crystal, space group, case, theory, result
indium phosphide (InP), -, oxygen incorporated on the phosphorus sublattice neighboring oxygen incorporated on the phosphorus sublattice, DFT (r2SCAN), binding energy (positive if they attract) (O_P(+1) + O_P(+1) → O_P–O_P(+2)) -0.20 eV; binding energy (positive if they attract) (O_P(0) + O_P(0) → O_P–O_P(0)) 0.77 eV
intermetallic V₂MoCr, F-43m, -, HSE12s, calculated band gap 0.00 eV
intermetallic CoNiPdPt, I-4m2, -, DFT (r2SCAN), log moment slope with log volume 0.24; hydrostatic bulk modulus 205 GPa
ordered CdTe₀.₂₅Se₀.₅S₀.₂₅, I-42m, fluorine incorporated on the selenium sublattice, hybrid DFT (HSE06), transition level above valence band (+1/0) 1.54 eV; transition level below conduction band (+1/0) 0.02 eV